Computed values

LaSc2In2N5 (C2/m) / r2SCAN / formation energy -1.11 eV per atom
tetragonal intermetallic Mg2PdPt9 (P4/mmm) / r2SCAN / absorption of a small sphere in water (400 to 700 nm) 15 μm²/μm³ / absorption of a small sphere in water (700 to 1350 nm) 2.6 μm²/μm³
trigonal MoW3Te6Se2 (P3m1), p-type conduction / HSE06 with spin–orbit coupling / Seebeck coefficient at 900 K (doping 1e+18 per cm³) -59 μV/K / Seebeck coefficient at 900 K (doping 1e+19 per cm³) 55 μV/K / Seebeck coefficient at 900 K (doping 1e+20 per cm³) 162 μV/K / Seebeck coefficient at 900 K (doping 1e+21 per cm³) 80 μV/K
La2Ni2Sn (C2/c) / r2SCAN / mean interband ε2 from 800 to 2500 nm 41
ZnMnScS4 (Imma), at 300 K / r2SCAN (remark: metallic, and in good metals electrons carry most of the heat; the lattice part leaves out scattering by electrons, so may be too high) / lattice thermal conductivity 5.5 W/(m K) / isotopically pure lattice thermal conductivity 5.5 W/(m K) / lattice thermal conductivity in 100 nm grains 3.1 W/(m K) / lattice thermal diffusivity 2.8 mm²/s / isochoric heat capacity 1.93 MJ/(m³ K) / heat capacity weighted anharmonic linewidth percent of frequency 2.6
spinel In2MnO4 / r²SCAN+U / rms displacement along one axis at 0 K (Mn) 0.043 Å / rms displacement along one axis at 0 K (In) 0.033 Å / rms displacement along one axis at 0 K (O) 0.054 Å
orthorhombic beryllium zinc magnesium sulfide BeZnMg6S8 (Amm2) / SG4 / formation energy -1.18 eV per atom
Tl2GeBr4 (C2/m) / r²SCAN+rVV10 / field gradient Vzz (Tl) -4.06 ×10²¹ V/m² / field gradient's asymmetry (Tl) 0.93 / field gradient Vzz (Ge) -1.99 ×10²¹ V/m² / field gradient's asymmetry (Ge) 0.59 / quadrupole coupling size (Ge) 9.44 MHz / highest NQR line (Ge) 1.53 MHz
trigonal barium niobium titanium oxide Ba3Nb2TiO9 (P-3m1) / HSE06 (remark: doubtful: it includes the strain energy of another functional's geometry) / formation energy -3.08 eV per atom
tetragonal mercury beryllium selenide HgBeSe2(1 1 0) surface (I-42d) / r²SCAN+rVV10 / surface energy 0.47 J/m²
tetragonal intermetallic MoPt5Cu4 (P4/mmm) / SOGGA / density of states within about 0.2 eV of the Fermi level 0.807 states/eV per atom
cubic barium indium niobium oxide Ba2InNbO6 (Fm-3m) / r2SCAN / highest phonon frequency 797 cm-1 / mean phonon frequency 289 cm-1 / Debye temperature of the mean phonon frequency 555 K / widest phonon gap 116 cm-1 / zero point energy 53.8 meV/atom / isochoric specific heat at 298 K 0.356 J/(g K)
hexagonal magnesium iridium boride MgIr3B2 (P6/mmm) / r2SCAN / elastic constant (C11) 407 GPa / elastic constant (C12) 186 GPa / elastic constant (C13) 141 GPa / elastic constant (C33) 562 GPa / elastic constant (C44) 123 GPa
tetragonal molybdenum iridium silicide Mo2IrSi3 (P4/mmm), (110) plane strained biaxially by +3% / r2SCAN / lowest optical phonon at the zone centre (negative if imaginary) 24.57 cm⁻¹
tetragonal magnesium gallium rhodium oxide MgGaRhO4 (P4122), at a temperature of 300 K / r2SCAN / lattice thermal conductivity within one 100 nm grain (a) 11 W/(m K) / lattice thermal conductivity within one 100 nm grain (b) 11 W/(m K) / lattice thermal conductivity within one 100 nm grain (c) 11 W/(m K)
rhombohedral ZnCdSeS (R3m), p-type conduction / HSE06 with spin–orbit coupling / Seebeck coefficient at 300 K (doping 1e+18 per cm³) 434 μV/K / Seebeck coefficient at 300 K (doping 1e+19 per cm³) 244 μV/K / Seebeck coefficient at 300 K (doping 1e+20 per cm³) 104 μV/K / Seebeck coefficient at 300 K (doping 1e+21 per cm³) 42 μV/K